First-principles data

Crystal & Space group & Method & Energy above the hull (EAH) [meV/atom] & E_coh [eV per atom] & Electronic density of states at the Fermi level N(EF) [per eV per atom] & γ_band [mJ/(mol K²)] & Mass density [g/cm³] & Formation energy per atom including spin-orbit coupling [eV per atom] & measured \\
\hline
AuIn intermetallic & No. 63 & r²SCAN & 7 & 3.18 & 0.29 & 1.36 & 12.28 & -0.278 & AuIn (phase not stated): formation enthalpy -10.8 kcal/mol (298.15 K) \\